When Th2CuC2 [I4/mmm] (spin-orbit: if heavy) is calculated with the Boltzmann equation for a metal (on r²SCAN's electron-phonon coupling, with PBEsol's spin-orbit correction), the phonon-limited electrical resistivity at 300 K (r2SCAN, including any spin-orbit correction) is 32.74 μΩ-cm, the electrical resistivity due to phonon scattering at 300 K in the direction of highest conductivity (r²SCAN plus any spin-orbit coupling correction) is 31.58 μΩ-cm, the ratio of worst-direction to best-direction resistivity in r2SCAN, after any SOC correction is 1.06, the electron mean free path λ at 300 K (r2SCAN, with any SOC correction) is 6.9 nm, the Drude relaxation time at 300 K is 12.3 fs and the r2SCAN square-wire resistivity ρ (w = 8 nm, T = 300 K, any SOC correction included) is 63.8 μΩ-cm.
When TiWC2 [P63/mmc] (spin-orbit: if heavy) is calculated with the Boltzmann equation for a metal (on r²SCAN's electron-phonon coupling, with PBEsol's spin-orbit correction), the phonon-limited electrical resistivity at 300 K (r2SCAN, including any spin-orbit correction) is 29.46 μΩ-cm, the electrical resistivity due to phonon scattering at 300 K in the direction of highest conductivity (r²SCAN plus any spin-orbit coupling correction) is 24.69 μΩ-cm, the ratio of worst-direction to best-direction resistivity in r2SCAN, after any SOC correction is 1.95, the electron mean free path λ at 300 K (r2SCAN, with any SOC correction) is 20.1 nm, the r2SCAN Drude scattering time τ of electrons at 300 K, including any SOC correction is 43.7 fs and the r2SCAN square-wire resistivity ρ (w = 8 nm, T = 300 K, any SOC correction included) is 66.2 μΩ-cm.
We ran phonons alone in r²SCAN, at 300 K on Ti4CuGa3Ge2 [P2/m] (spin-orbit: if heavy) and found that its phonon-limited electrical resistivity at 300 K (r2SCAN, including any spin-orbit correction) is 38.54 μΩ-cm and its electron mean free path λ at 300 K (r2SCAN, with any SOC correction) is 4.7 nm.
We ran phonons alone in r²SCAN, at 300 K on Pd2Cu5Ga [P4/mmm] (spin-orbit: if heavy) and found that its phonon-limited electrical resistivity at 300 K (r2SCAN, including any spin-orbit correction) is 6.71 μΩ-cm and its electron mean free path λ at 300 K (r2SCAN, with any SOC correction) is 24.0 nm.